Calculated properties

MgSnAsP [I2_12_12_1, orthorhombic]
functional: DFT-r2SCAN
unit cell volume: 420.5 Å³
number of formula units Z: 4

Nd2Pt2Pb intermetallic [P4/mbm, tetragonal]
functional: DFT-PBE
unit cell volume (Z = 2): 246.9 Å³
volume per atom: 24.69 Å³

Tl2ZnSiSe4 [I-42m, tetragonal]
functional: DFT-HSE06
unit cell volume: 426.1 Å³
number of atoms in the cell: 16
volume per atom: 26.63 Å³

palladium gold antimonide (Pd6Au3Sb) [P2_1/m, monoclinic]
functional: DFT-r2SCAN
unit cell volume: 326.6 Å³
number of formula units Z: 2
volume per atom: 16.33 Å³

vacancy-ordered double perovskite cesium titanium(IV) chloride
functional: DFT-r2SCAN
unit cell volume (36 atoms): 1106 Å³

SrIn intermetallic [Pm-3m, cubic]
functional: r2SCAN+D3(BJ)-ATM
unit cell volume: 65.73 Å³
number of atoms in the cell: 2

cubic indium(III) phosphide [F-43m, cubic]
functional: Vashishta (force field)
unit cell volume (Z = 4): 202.1 Å³

calcium palladium aluminum silicide (CaPdAlSi2) [I-4m2, tetragonal]
functional: DFT-r2SCAN
unit cell volume (Z = 2): 175.5 Å³
volume per atom: 17.55 Å³

MgZr8 [I4/mmm]
functional: DFT-r2SCAN
unit cell volume (Z = 2): 416.9 Å³
volume per atom: 23.16 Å³

Li3CrH7 [Cm]
functional: DFT-r2SCAN
unit cell volume: 170.7 Å³
number of formula units Z: 2

YScPd4Sn2 [R-3m]
functional: DFT-r2SCAN
unit cell volume (hexagonal axes, Z = 3): 443.5 Å³

BaAg2GeAs [I4mm, tetragonal]
functional: DFT-r2SCAN
unit cell volume: 232.4 Å³
number of formula units Z: 2

Sc3TiRh2 intermetallic [P4mm, tetragonal]
functional: r2SCAN+SOC
unit cell volume: 111.0 Å³
number of formula units Z: 1

Ba2CaLaSb2 [P-4m2]
functional: r2SCAN+SOC
unit cell volume: 231.1 Å³
number of formula units Z: 1
volume per atom: 38.52 Å³

Y6AgAu2Al3O15 [P-62m, hexagonal]
functional: DFT-r2SCAN
unit cell volume (Z = 1): 373.1 Å³
volume per atom: 13.82 Å³

Ca2CdSeO6 [R-3]
functional: DFT (LDA)
unit cell volume (hexagonal axes): 347.5 Å³
number of formula units Z: 3